First-principles data

Compound, Space group, Functional, Result
SrCrTeO6, P-31c, DFT-r2SCAN, rms displacement along one axis at 298 K (Sr) 0.091 Å; rms displacement along one axis at 298 K (Cr) 0.075 Å; rms displacement along one axis at 298 K (Te) 0.070 Å; rms displacement along one axis at 298 K (O) 0.092 Å
barium carbonate, C2/c, DFT-r2SCAN, rms displacement along one axis at 298 K (Ba) 0.105 Å; rms displacement along one axis at 298 K (C) 0.110 Å; rms displacement along one axis at 298 K (O) 0.143 Å